Compound  Space group  Method  Remark  Result
AgFe(SeO4)2  C2/m  r²SCAN+U  -  magnetic moment 0.00 μB/formula unit
Hf3O  R-3c  r2SCAN meta-GGA  -  net magnetic moment per formula unit 0.00 μB
LiAlSe2  Pna21  r²SCANh  -  net moment 0.00 μB/formula unit
AuF6Ir  R-3  DFT-LDA  another spin order may be lower  magnetic moment 0.85 μB/formula unit